Simulation summary

glassy Al2O3-HfO2-La2O3 (42.5 mol% HfO2 and 4.7 mol% La2O3, balance Al2O3) | r²SCAN+rVV10 (remark: a learned potential made the glass) | material density: 5.454 g/cm³ | Young's modulus: 140.026 GPa | average cation coordination: 5.213 | mean bond distance: 1.961 angstrom | energy of formation: -3.399 eV/atom
Ag2Au3 in C2/m, monoclinic | r²SCAN | unscreened Drude plasma energy: 8.24 eV | minimum principal-axis bare plasma energy ħω_p,min: 7.80 eV | −Re(ε)/Im(ε) at a wavelength of 633 nm: 6.4 | solar absorptance of an opaque sample: 17 % | luminous transmittance T_lum for a 10 nm thin film: 64 % | energy width ΔE of the hyperbolic window: 0.00 eV
CuF2·2H2O in C2/m, monoclinic | r²SCAN+rVV10 | valence-band separation Ev1 − Ev2 within the VBM spin channel: 0.33 eV
YScO4 in Cm | HSE06+BSE | binding energy E_bind of the lowest momentum-direct exciton: 1.115 eV | optical gap (lowest bright exciton): 4.363 eV | refractive index at λ = 589 nm from the Bethe–Salpeter equation: 2.119
C12H28N12O2 in P-1 | HSE | calculated smallest direct gap: 3.61 eV | calculated band gap including spin-orbit coupling: 3.58 eV
anti-PbCl2-type Rb2Te (001), 10.9 Å thick film | WC (remark: doubtful: it includes the strain energy of another functional's geometry) | surface energy γ: 0.21 J/m²
Te2SeO7 in Pmn21, orthorhombic | r²SCAN+rVV10 | avg. Bader vol. (Te): 16.3 Å³ | avg. Bader vol. (Se): 8.1 Å³ | avg. Bader vol. (O): 15.4 Å³
Ti2Nb4Ge5 in Ibam, orthorhombic | r²SCAN | σ_abs/V for a small spherical nanoparticle in water at λ = 400–700 nm: 12 μm²/μm³ | σ_abs/V for a small spherical nanoparticle in water at λ = 700–1350 nm: 5.3 μm²/μm³